First-principles data

Ca3PdAu2Sn3 [P-62m] | r2SCAN | E_hull: 21 meV per atom | cohesive energy (E_coh): 3.79 eV per atom | N(EF): 0.60 per eV per atom | bare Sommerfeld coefficient: 12.69 mJ/(mol K²) | density: 7.78 g/cc | SOC-corrected formation energy: -0.804 eV per atom
CaMgAuAl [Cmc21] | r2SCAN | E_hull: 12 meV per atom | cohesive energy (E_coh): 3.28 eV per atom | N(EF): 0.41 per eV per atom | bare Sommerfeld coefficient: 3.92 mJ/(mol K²) | density: 5.48 g/cc | SOC-corrected formation energy: -0.598 eV per atom
CoPd2Pt2 [I4/mmm] | r2SCAN | E_hull: 0.0 meV per atom | cohesive energy (E_coh): 4.97 eV per atom | N(EF): 0.89 per eV per atom | bare Sommerfeld coefficient: 10.50 mJ/(mol K²) | density: 15.3 g/cc | SOC-corrected formation energy: -0.100 eV per atom
YbCoC2 [#38] | r2SCAN | E_hull: 0.0 meV per atom | cohesive energy (E_coh): 5.77 eV per atom | N(EF): 0.44 per eV per atom | bare Sommerfeld coefficient: 4.16 mJ/(mol K²) | density: 9.09 g/cc | SOC-corrected formation energy: -0.295 eV per atom
SrTa2Ir2 [I4/mmm] | r2SCAN | E_hull: 0.0 meV per atom | cohesive energy (E_coh): 6.93 eV per atom | N(EF): 0.56 per eV per atom | bare Sommerfeld coefficient: 6.55 mJ/(mol K²) | density: 13.01 g/cc | SOC-corrected formation energy: -0.549 eV per atom
In3Ga4Ge2 [P-62m] | r2SCAN | E_hull: 128 meV per atom | cohesive energy (E_coh): 2.80 eV per atom | N(EF): 0.32 per eV per atom | bare Sommerfeld coefficient: 6.75 mJ/(mol K²) | density: 6.67 g/cc
HfIrPdAl [#216] | r2SCAN | E_hull: 48 meV per atom | cohesive energy (E_coh): 6.24 eV per atom | N(EF): 0.50 per eV per atom | bare Sommerfeld coefficient: 4.68 mJ/(mol K²) | density: 13.13 g/cc | SOC-corrected formation energy: -0.938 eV per atom
CaPd3Al5 [#63] | r2SCAN | E_hull: 95 meV per atom | cohesive energy (E_coh): 4.28 eV per atom | N(EF): 0.33 per eV per atom | bare Sommerfeld coefficient: 7.11 mJ/(mol K²) | density: 4.98 g/cc
BaPdAlSi2 [I-4m2] | r2SCAN | E_hull: 99 meV per atom | cohesive energy (E_coh): 4.36 eV per atom | N(EF): 0.27 per eV per atom | bare Sommerfeld coefficient: 3.25 mJ/(mol K²) | density: 5.39 g/cc
Sr5Mg4Ga [P4/mmm] | r2SCAN | E_hull: 54 meV per atom | cohesive energy (E_coh): 1.98 eV per atom | N(EF): 0.80 per eV per atom | bare Sommerfeld coefficient: 18.8 mJ/(mol K²) | density: 2.86 g/cc
Pd7GaTe2 [I4/mmm] | r2SCAN | E_hull: 47 meV per atom | cohesive energy (E_coh): 3.97 eV per atom | N(EF): 0.46 per eV per atom | bare Sommerfeld coefficient: 10.8 mJ/(mol K²) | density: 10.03 g/cc | SOC-corrected formation energy: -0.354 eV per atom
Ba6AgAu5 [#71] | r2SCAN | E_hull: 30 meV per atom | cohesive energy (E_coh): 3.36 eV per atom | N(EF): 0.87 per eV per atom | bare Sommerfeld coefficient: 24.6 mJ/(mol K²) | density: 8.27 g/cc | SOC-corrected formation energy: -0.666 eV per atom
NiSc3I3 [P21/m] | r2SCAN+rVV10 | E_hull: 21 meV per atom | cohesive energy (E_coh): 4.12 eV per atom | N(EF): 0.35 per eV per atom | bare Sommerfeld coefficient: 5.81 mJ/(mol K²) | density: 4.92 g/cc | SOC-corrected formation energy: -0.979 eV per atom
Zr4CP2N [#164] | r2SCAN | E_hull: 96 meV per atom | cohesive energy (E_coh): 6.69 eV per atom | N(EF): 0.38 per eV per atom | bare Sommerfeld coefficient: 7.12 mJ/(mol K²) | density: 6.06 g/cc
Na3AmTa4O12 [#38] | r2SCAN | E_hull: 0.0 meV per atom | cohesive energy (E_coh): 6.51 eV per atom | N(EF): 0.16 per eV per atom | bare Sommerfeld coefficient: 7.8 mJ/(mol K²) | density: 8.39 g/cc | SOC-corrected formation energy: -2.930 eV per atom
Zr2Ti5Ni2Zn [#127] | r2SCAN | E_hull: 39 meV per atom | cohesive energy (E_coh): 4.76 eV per atom | N(EF): 0.98 per eV per atom | bare Sommerfeld coefficient: 23.1 mJ/(mol K²) | density: 5.96 g/cc